TaZrCN [R-3m]; r2SCAN; volume of the unit cell (hexagonal axes): 281.1 Å³; number of formula units Z: 6
Mg15OsBr6Cl26 [R-3m]; r²SCAN+rVV10; volume of the unit cell (hexagonal axes, Z = 3): 3269 Å³; volume per atom: 22.70 Å³
SrCN2 [C2/m]; r²SCANh; volume of the unit cell: 396.0 Å³; number of formula units Z: 6
Ag4SnBi [F-43m]; r²SCAN+SOC; volume of the unit cell: 509.3 Å³; number of formula units Z: 4
C11H16O5 [P-1]; r²SCAN+rVV10; volume of the unit cell (Z = 2): 517.1 Å³
Sc6AsN5 [P31m]; LDA (remark: doubtful: it relaxed to a cell whose proportions differ from the given one's by over 8%); volume of the unit cell (Z = 1): 178.3 Å³
Ba3InS4Cl [I4/mcm]; r²SCAN+D3; volume of the unit cell (Z = 4): 1004 Å³
MoNi9Ga2 [P4/mmm]; r2SCAN; volume of the unit cell (12 atoms): 134.5 Å³
Pd9AlIn2 [Immm]; PBEsol; volume of the unit cell (Z = 2): 365.0 Å³
TmCoGa5 [P4/mmm]; r2SCAN; volume of the unit cell: 115.8 Å³; number of formula units Z: 1
TiRhAl4 [Cmmm]; HSE06; volume of the unit cell (12 atoms): 219.2 Å³
TiRu2PtAl2 [Cmmm]; r²SCAN+SOC; volume of the unit cell: 166.9 Å³; number of formula units Z: 2